Calculated properties

According to r2SCAN+U, trigonal CaMnTeO6 [P-31c] has an elastic constant (C11) of 271 GPa, an elastic constant (C12) of 112 GPa, an elastic constant (C13) of 61.8 GPa, an elastic constant (C33) of 129 GPa, an elastic constant (C44) of 49.8 GPa and an elastic constant (C15) of 14.4 GPa.
According to r2SCAN+SOC, orthorhombic SrYAgSeS2 [Cmcm] has a undoped conductivity over relaxation time (a, 900 K) of 8.2e-05 ×10¹⁸ per Ω m s, a undoped conductivity over relaxation time (b, 900 K) of 1.6e-05 ×10¹⁸ per Ω m s and a undoped conductivity over relaxation time (c, 900 K) of 4.2e-05 ×10¹⁸ per Ω m s.
According to r2SCAN+U, wurtz-stannite Cu2MgSiS4 has a bulk modulus of 77 GPa.
According to r2SCAN+rVV10, a fcc Cu(100)/tetragonal InGaP2(001) [zincblende (100)] junction has a shortest distance across of 2.28 Å and an interface dipole of -0.00930 eV.
According to hybrid DFT (HSE06), cubic Ba8As4SeS [F-43m] has a volume of 44.8 Å³/atom.
According to r2SCAN+rVV10, tetragonal BiMgO2F [P4mm] (temp. 600 K) has a median speed (heat carriers along the worst direction) of 1.5 km/s and a median lifetime (heat carriers along the worst direction) of 16 ps.
According to DFT (r2SCAN), tetragonal MgAu3Al2 [P4/mmm] has a nearest neighbours (Au–Al) of 2.71 Å and a nearest neighbours (Mg–Au) of 2.87 Å.
At the DFT (r2SCAN) level, CuMgScSe3 [Cmcm] shows a nearest neighbours (Cu–Se) of 2.39 Å, a nearest neighbours (Sc–Se) of 2.69 Å and a nearest neighbours (Mg–Se) of 2.81 Å.
At the r2SCAN, for the best-conducting or the mean polarisation level, tetragonal Nd7ThB48 [I4/mmm] shows an energy of the lowest plasmon for the best-conducting or the mean polarisation of 1.98 eV.
According to hybrid DFT (HSE06), the (11-20) hexagonal antiperovskite Ba3SbN surface [P6_3/mmc] (Ba-terminated, with BaSbN beneath, from the bulk band edges) has a surface ionization energy of 2.17 eV.
According to r2SCAN+U+rVV10, monoclinic Cu2FeBr6 [C2/c] has a theoretical band gap of 0.00 eV.
At the DFT (r2SCAN) level, hexagonal Sc3Ru3Ga2B [P-62m] shows a states at the Fermi level of 0.38 per eV per atom.
At the DFT (r2SCAN) level, cubic TiIr7 [Fm-3m] (+1% biaxial strain parallel to (001)) shows a lowest optical phonon at the zone centre (negative if imaginary) of 98.17 cm⁻¹.
According to DFT (r2SCAN), YCrTeO6 [P-31c] has a volume of 12.3 Å³/atom.
According to HSE06+D3, cubic Kr [Im-3m] (at a pressure of 1 GPa) has a theoretical smallest direct gap of 8.745 eV. Experimentally, Kr (solid, Fm-3m) at ambient pressure has a band gap of 11.7 eV (from Wannier series limit, n=2 and 3 lines, optical exciton series).
According to DFT (r2SCAN), orthorhombic Tl2Ti2O5 [Pbam] has a volume of 14.9 Å³/atom.